Computed values

monoclinic GeSi₅W₃ (C2) by MACE-MPA-0 (machine-learned potential) => unit cell volume 245.8 Å³, number of atoms in the cell 18, volume per atom 13.66 Å³
orthorhombic As₂B₂In₃P₃ (Imm2) by r2SCANh => unit cell volume (Z = 2) 404.9 Å³
Fe6Al2C (Fm-3m) by r2SCAN meta-GGA => cell volume V 414.7 Å³, number of formula units Z 4
rhombohedral BiFe₂NbO₆ (R3) by r2SCAN+rVV10 => unit cell volume (hexagonal axes, Z = 3) 356.5 Å³